Task: estimate the DFT-r2SCAN result for CoNi₃Si₄ in P2₁/m.
Answer: closest Co–Si contact distance 2.23 Å and closest Ni–Si contact distance 2.26 Å